Task: estimate the GAM result for Ni3Si4 [C2/m].
Answer: volume of the conventional unit cell (14 atoms) 164.1 Å³ and volume per atom 11.72 Å³

Q: What does HISS+SOC give for LaNiBi [F-43m]?
A: The volume of the conventional unit cell (12 atoms) is 298.2 Å³ and the volume per atom is 24.85 Å³.

Q: What does PET-OMAD-S (machine-learned potential) give for AlLiCs2Cl6 [Fm-3m]?
A: The unit-cell volume is 991.0 Å³ and the number of atoms in the cell is 40.

Task: estimate the MACE-MPA-0 (machine-learned potential) result for ZrB2C [R-3m].
Answer: unit cell volume (hexagonal axes, Z = 9) 366.8 Å³

Q: What does r2SCAN meta-GGA give for Mg7Si3Te [R3m]?
A: The unit cell volume (hexagonal axes) is 783.4 Å³, the number of formula units Z is 3 and the volume per atom is 23.74 Å³.

Task: estimate the GFN1-xTB (tight binding) result for Al6P5As [P-4m2].
Answer: cell volume V 257.6 Å³ and number of atoms in the cell 12

Q: What does GGA-PBEsol give for Sc2AsTe [R-3m]?
A: The unit cell volume (hexagonal axes, 12 atoms) is 264.9 Å³.

Task: estimate the GGA-PBE result for Fe4TaSc [P-3m1].
Answer: conventional cell volume 163.2 Å³ and number of atoms in the cell 12

Task: estimate the r2SCAN meta-GGA result for Pt4Se [P-421c].
Answer: volume of the conventional unit cell (10 atoms) 162.1 Å³ and volume per atom 16.21 Å³

Task: estimate the r2SCAN meta-GGA result for AuTi2N [R-3m].
Answer: conventional cell volume (hexagonal axes) 160.8 Å³ and number of atoms in the cell 12

Task: estimate the GGA-PBEsol result for In2AlSb3 [Imm2].
Answer: volume of the unit cell 1233 Å³ and number of formula units Z 8

Q: What does r2SCAN meta-GGA give for WAs6O12 [R-3]?
A: The conventional cell volume (hexagonal axes) is 1028 Å³ and the number of formula units Z is 3.

Q: What does MEAM (force field) give for PdCo2 [P-62m]?
A: The unit cell volume (Z = 2) is 75.04 Å³ and the volume per atom is 12.51 Å³.

Task: estimate the MACE-MPA-0 (machine-learned potential) result for Mn3V6TiZr2 [Immm].
Answer: unit cell volume 342.4 Å³ and number of atoms in the cell 24

Task: estimate the r2SCAN meta-GGA result for InHg2Y2 [P4/mbm].
Answer: unit cell volume 254.5 Å³ and number of atoms in the cell 10

Q: What does MACE-MPA-0 (machine-learned potential) give for Zn5Mg3O8 [Amm2]?
A: The cell volume V (32 atoms) is 412.0 Å³.

Q: What does r2SCAN meta-GGA give for B2 RuHf?
A: The unit cell volume is 33.54 Å³, the number of formula units Z is 1 and the volume per atom is 16.77 Å³.

Q: What does r2SCAN meta-GGA give for Na2ZrF6 [P-62m]?
A: The unit-cell volume is 100.8 Å³ and the number of atoms in the cell is 9.

Q: What does MACE-MPA-0 (machine-learned potential) give for NbTaTi2O8 [Immm]?
A: The cell volume V is 275.7 Å³, the number of formula units Z is 2 and the volume per atom is 11.49 Å³.

Task: estimate the r2SCAN meta-GGA result for Ti2ZrC3 [P-3m1].
Answer: unit cell volume 66.78 Å³ and number of atoms in the cell 6

Q: What does GGA-PBEsol give for YTa7O19 [P-6c2]?
A: The unit-cell volume is 661.0 Å³, the number of formula units Z is 2 and the volume per atom is 12.24 Å³.

Q: What does r2SCAN meta-GGA give for Rh7Hf6As3Te4 [R3]?
A: The unit cell volume (hexagonal axes, Z = 3) is 1229 Å³.

Task: estimate the HSE06+D3 result for Zr2IClBr4 [Cm].
Answer: unit-cell volume 547.5 Å³ and number of formula units Z 2

Q: What does r2SCAN meta-GGA give for Al4Ag3Cu3Co4 [P-1]?
A: The volume of the unit cell (14 atoms) is 181.7 Å³.

Q: What does r2SCAN+SOC give for Ru3Ta [P6_3/mmc]?
A: The unit cell volume is 116.2 Å³ and the number of atoms in the cell is 8.

Q: What does MACE-MPA-0 (machine-learned potential) give for Ti2As [P4/nmm]?
A: The unit cell volume (Z = 2) is 92.37 Å³.

Q: What does GFN1-xTB (tight binding) give for MoW3Se8 [P-6m2]?
A: The conventional cell volume (12 atoms) is 228.4 Å³ and the volume per atom is 19.04 Å³.

Task: estimate the GGA-PBE result for AgBrCl4 [C2/c].
Answer: unit-cell volume 746.9 Å³ and number of atoms in the cell 24

Q: What does rev-vdW-DF2 give for TaMo3Se7Te [P3m1]?
A: The volume of the conventional unit cell is 257.1 Å³ and the number of formula units Z is 1.

Task: estimate the r2SCAN+U+rVV10 result for Cu(HSeO3)2·2H2O [P2_1/c].
Answer: conventional cell volume (34 atoms) 340.7 Å³

Task: estimate the MACE-MPA-0 (machine-learned potential) result for La2Rh3Pt [R-3m].
Answer: cell volume V (hexagonal axes, Z = 3) 349.9 Å³ and volume per atom 19.44 Å³

Q: What does r2SCAN meta-GGA give for Ga2Mg3Ba [Immm]?
A: The volume of the unit cell (24 atoms) is 591.4 Å³.